Computed values

Calculations on Pt5SiSb in P4/mmm with r²SCAN yield a density of 16.55 g/cm³, a cohesive energy of 5.53 eV/atom and a states at Fermi level of 0.43 per eV per atom.
With r²SCAN, we obtain for tetragonal Sr2TaMoO6 in I4/m a density of 6.99 g/cm³ and a cohesive energy of 6.40 eV/atom.
Measurements on ZrGeTe (P4/nmm) find a density of 7.51 g/cm³ (tetragonal, directly measured, not X-ray). With GGA-PBE, we obtain for tetragonal ZrGeTe in P4/nmm a density of 7.33 g/cm³, an energy above competing phases of -41 meV/atom, a cohesive energy of 4.91 eV/atom and a states at Fermi level of 0.22 per eV per atom.
With r²SCAN, we obtain for LaMoO4 in I41/a a density of 5.81 g/cm³ and a cohesive energy of 6.36 eV/atom.
When HgBr2 (Cmc21) is measured, the density is 6.053 g/cm³ (given as specific gravity) and the cohesive energy is 109.1 kcal/mol (298 K). Calculations on HgBr2 in Pbcn with r2SCAN+rVV10 yield a density of 6.22 g/cm³, an energy above competing phases of 26 meV/atom and a cohesive energy of 1.75 eV/atom.
Calculations on tetragonal ordered Cs0.5Rb0.5N3 in P4/mbm with r²SCAN yield a density of 3.10 g/cm³, an energy above competing phases of 6 meV/atom and a cohesive energy of 3.95 eV/atom.
Calculations on cubic Ca6PbBiO2 in Fm-3m with r²SCAN yield a density of 5.05 g/cm³, an energy above competing phases of 67 meV/atom, a cohesive energy of 4.07 eV/atom and a states at Fermi level of 0.32 per eV per atom.
Calculations on triclinic PtSnBr6Cl2 in P1 with vdW-DF-cx yield a density of 4.95 g/cm³ and an energy above competing phases of 16 meV/atom.
Calculations on orthorhombic IrSbP in P21212 with r2SCAN+rVV10 yield a density of 10.31 g/cm³, an energy above competing phases of 61 meV/atom and a cohesive energy of 5.23 eV/atom.
Calculations on SrUON2 in Pnma with r²SCAN yield a density of 7.99 g/cm³, an energy above competing phases of -6 meV/atom and a cohesive energy of 6.07 eV/atom.
In experiments on FeO(OH) (goethite (α), Pnma), the density is 4264 kg/m³, or 4.264 g/cm³. Calculations on rhombohedral iron oxyhydroxide (FeO(OH)) in R3m with r²SCAN yield a density of 3.94 g/cm³, an energy above competing phases of 60 meV/atom and a cohesive energy of 4.56 eV/atom.
Calculations on Cs3AgO in P63/mmc with r2SCAN+rVV10 yield a density of 4.58 g/cm³, an energy above competing phases of 32 meV/atom and a cohesive energy of 2.37 eV/atom.
In experiments on TiO2 (phase not stated), the cohesive energy is 458 kcal/mol (experimental atomization energy). In experiments on TiO2 (rutile, P42/mnm), the density is 4.2 g/cm³. With r²SCAN, we obtain for monoclinic titanium dioxide (TiO2) in P2/m a density of 4.06 g/cm³, an energy above competing phases of 39 meV/atom and a cohesive energy of 6.74 eV/atom.
With r²SCAN, we obtain for rhombohedral LiPt2Cu in R3m a density of 14.00 g/cm³, a cohesive energy of 4.60 eV/atom and a states at Fermi level of 0.336 per eV per atom.
When BaGeO3 (hexagonal) is measured, the density is 4.73 g/cm³. Calculations on orthorhombic barium germanate (BaGeO3) in P212121 with r2SCAN+rVV10 yield a density of 5.12 g/cm³, an energy above competing phases of 6 meV/atom and a cohesive energy of 5.50 eV/atom.
With r²SCAN, we obtain for rhombohedral Mg5SiAs2 in R-3m a density of 2.93 g/cm³.
Calculations on orthorhombic NaBa11Nd6Zn36 in Imm2 with r²SCAN yield a density of 5.88 g/cm³, an energy above competing phases of 18 meV/atom and a states at Fermi level of 0.63 per eV per atom.
With r²SCAN, we obtain for Au2HgP2 in Cmcm a density of 10.37 g/cm³, an energy above competing phases of -74 meV/atom, a cohesive energy of 3.02 eV/atom and a states at Fermi level of 0.01 per eV per atom.
Measurements on unstrained SrO (rock salt, Fm-3m) find a density of 4.99 g/cm³ (300 K, X-ray density). Calculations on rocksalt strontium oxide (+1.5% (001) biaxial strain) with GGA-PBEsol yield a density of 5.007 g/cm³, a mean distance to the nearest neighbour of 2.542 Å, a shortest distance from O to its first shell of neighbours of 2.542 Å, a longest distance from O to its first shell of neighbours of 2.600 Å and a strain normal to the (001) plane of -0.765 %.
With r²SCAN, we obtain for cubic ordered Ga0.25Al0.75 in Pm-3m a density of 3.88 g/cm³, an energy above competing phases of 57 meV/atom, a cohesive energy of 3.35 eV/atom and a states at Fermi level of 0.42 per eV per atom.
With r2SCAN+U, we obtain for monoclinic K2CoVO5 in P21 a density of 2.75 g/cm³ and an energy above competing phases of 74 meV/atom.
Calculations on tetragonal RhZn2 in P4/mmm with r²SCAN yield a density of 7.88 g/cm³, an energy above competing phases of 77 meV/atom, a cohesive energy of 3.15 eV/atom and a states at Fermi level of 0.26 per eV per atom.
With r2SCAN+rVV10, we obtain for orthorhombic Hf2ZrN3I3 in Pmmn a density of 6.70 g/cm³, an energy above competing phases of 1 meV/atom and a cohesive energy of 5.91 eV/atom.
Experimentally, SrZrO3 (Pnma) has a density of 5.45 g/cm³. Calculations on orthorhombic strontium zirconate (SrZrO3) in Imma with r²SCAN yield a density of 5.41 g/cm³, an energy above competing phases of -34 meV/atom and a cohesive energy of 6.79 eV/atom.
Calculations on rhombohedral Zr2Co4SnGe in R-3m with r²SCAN yield a density of 8.69 g/cm³, an energy above competing phases of 56 meV/atom, a cohesive energy of 5.08 eV/atom and a states at Fermi level of 0.18 per eV per atom.
With r²SCAN, we obtain for Ba5Hf3Sb2O15 in R3m a density of 7.60 g/cm³ and a cohesive energy of 6.15 eV/atom.
In the lab, BiTe (P-3m1) shows a density of 8.16 g/cm³ (tsumoite, hexagonal). With GGA-PBE, we obtain for trigonal bismuth monotelluride (BiTe) in P-3m1 a density of 7.70 g/cm³, an energy above competing phases of 4 meV/atom, a cohesive energy of 2.67 eV/atom and a states at Fermi level of 0.04 per eV per atom.
With r2SCAN+rVV10, we obtain for PbHfO4 in Cmmm a density of 9.43 g/cm³ and a cohesive energy of 5.94 eV/atom.
Calculations on double perovskite La2MgIrO6 with r²SCAN yield a density of 7.89 g/cm³, an energy above competing phases of -21 meV/atom and a cohesive energy of 6.15 eV/atom.
Calculations on trigonal HgAsO3 in P-31m with r2SCAN+rVV10 yield a density of 6.91 g/cm³, an energy above competing phases of -8 meV/atom and a cohesive energy of 3.56 eV/atom.
With GGA-PBE, we obtain for orthorhombic ZrBe in Cmcm a density of 5.18 g/cm³, an energy above competing phases of 75 meV/atom, a cohesive energy of 5.03 eV/atom and a states at Fermi level of 1.46 per eV per atom.
Calculations on hexagonal Sr2CaCl6 in P-62m with r2SCAN+rVV10 yield a density of 3.31 g/cm³ and a cohesive energy of 4.43 eV/atom.